Calculated properties

When Cr4Se3S3 (R3) is calculated with DFT-r2SCAN, the electron mass (in the ab plane) is 3.1 m_e and the electron mass (along c) is 1.4 m_e.

When AgPd2F6 (C2/m) is calculated with DFT-r2SCAN, the electron mass (at 14° from the normal to the bc plane) is 0.65 m_e, the electron mass (along b) is 1.2 m_e and the electron mass (at 14° from c) is 5.8 m_e.

When CrTi2O5 (P-1) is calculated with r2SCAN+U, the electron mass (at 14° from b) is 2.8 m_e, the electron mass (at 27° from the normal to the bc plane) is 3.8 m_e and the electron mass (at 27° from c) is 8.9 m_e.

When SrTiSi2O7 (Cmcm) is calculated with DFT-r2SCAN, the electron mass (along a) is 1.7 m_e and the electron mass (along c) is 14 m_e.

When SrGeRuO5 (C2/c) is calculated with DFT-r2SCAN, the electron mass (along c) is 0.42 m_e, the electron mass (normal to the bc plane) is 3.3 m_e and the electron mass (along b) is 5.4 m_e.

When monoclinic PrAl3(BO3)4 is calculated with DFT-r2SCAN, the electron mass (at 3° from c) is 0.94 m_e, the electron mass (along b) is 2.8 m_e and the electron mass (at 3° from the normal to the bc plane) is 7.2 m_e.

When Rb(O2)F2 (P-1) is calculated with r2SCAN+rVV10, the electron mass (at 3° from b) is 19 m_e.

When Na3Mg2F7 (I4/mmm) is calculated with DFT-r2SCAN, the electron mass (in the ab plane) is 0.57 m_e and the electron mass (along c) is 0.59 m_e.

When Na2InVCl6 (P1) is calculated with r2SCAN+U+rVV10, the electron mass (at 13° from [101]) is 2.5 m_e, the electron mass (at 25° from [1−1−1]) is 8.2 m_e and the electron mass (at 14° from [11−1]) is 21 m_e.

We ran DFT-r2SCAN on Rb4IrO5 (I4) and found that its electron mass (in the ab plane) is 6.8 m_e and its electron mass (along c) is 1.3 m_e.

When SrBi2PdO6 (R3) is calculated with DFT-r2SCAN, the electron mass (in the ab plane) is 1.2 m_e and the electron mass (along c) is 1.8 m_e.

We ran DFT-r2SCAN on RbNaInF5 (C2/c) and found that its electron mass (at 9° from c) is 0.58 m_e and its electron mass (across that direction) is 0.64 m_e.

We ran r2SCAN+rVV10 on NaSmMgCl6 (P-31c) and found that its electron mass (in the ab plane) is 1.6 m_e and its electron mass (along c) is 13 m_e.

We ran r2SCAN+rVV10 on Sc2CF2 (R-3m) and found that its electron mass (in the ab plane) is 0.51 m_e and its electron mass (along c) is 4.2 m_e.

When Na6MgS4 (P63mc) is calculated with DFT-r2SCAN, the electron mass (in the ab plane) is 0.31 m_e and the electron mass (along c) is 0.34 m_e.

When Sr6PN2I3 (C2/m) is calculated with r2SCAN+rVV10, the electron mass (at 18° from a) is 0.51 m_e, the electron mass (at 18° from the normal to the ab plane) is 0.57 m_e and the electron mass (along b) is 0.59 m_e.

We ran r2SCAN+rVV10 on MgSn2Se4 (C2) and found that its electron mass (at 4° from c) is 0.58 m_e, its electron mass (at 4° from the normal to the bc plane) is 1.2 m_e and its electron mass (along b) is 1.4 m_e.

When KAsH (C2/m) is calculated with DFT-r2SCAN, the electron mass (at 30° from the normal to the ab plane) is 0.29 m_e, the electron mass (along b) is 0.52 m_e and the electron mass (at 9° from [10−1]) is 0.74 m_e.

We ran r2SCAN+rVV10 on Rb2DyBiSe4 (P2/m) and found that its electron mass (along b) is 0.20 m_e, its electron mass (at 8° from the normal to the bc plane) is 0.44 m_e and its electron mass (at 8° from c) is 1.5 m_e.

When Na2TiSb2S6 (C2/m) is calculated with DFT-r2SCAN, the electron mass (along a) is 2.2 m_e, the electron mass (along b) is 3.1 m_e and the electron mass (normal to the ab plane) is 20 m_e.

When vesignieite BaCu3V2O8(OH)2 (C2/m) is calculated with DFT-r2SCAN, the electron mass (along b) is 6.5 m_e.

When CdZnCo2F8 (Cmmm) is calculated with r2SCAN+U, the electron mass (along c) is 0.48 m_e, the electron mass (along b) is 0.50 m_e and the electron mass (along a) is 0.52 m_e.

We ran r2SCAN+rVV10 on InS (Immm) and found that its electron mass (along a) is 0.25 m_e, its electron mass (along c) is 0.25 m_e and its electron mass (along b) is 0.58 m_e. When InS (orthorhombic, Pnnm) is measured, the electron mass is 0.4 m_e.

We ran r2SCAN+U+rVV10 on LiTlMnBr4 (I-4) and found that its electron mass (in the ab plane) is 13 m_e and its electron mass (along c) is 10 m_e.